Calculated properties

cubic ordered Ba$_{0.5}$Sr$_{0.25}$Ca$_{0.25}$ (space group F-43m, No. 216), neutral barium antisite on the calcium site, 32-atom supercell, elemental reference states | DFT (r2SCAN) | formation energy: 0.10 eV
Zr$_2$CS MAX phase, neutral zirconium vacancy, 32-atom supercell, elemental reference states | AM05 (remark: doubtful: it includes the strain energy of another functional's geometry) | formation energy: 5.09 eV
Y3SeS2 (space group P-3m1), neutral Y vacancy (next to 3 S and 3 Se), 24-atom cell, from the pure elements | OFR2 (remark: doubtful) | formation energy: 0.79 eV
rhombohedral Ga$_4$Al$_2$BP$_7$ (space group R3m, No. 160), neutral boron antisite on the phosphorus site (site 1 of 7), 56-atom supercell, elemental reference states | DFT-LDA (remark: doubtful: it includes the strain energy of another functional's geometry) | formation energy: 2.69 eV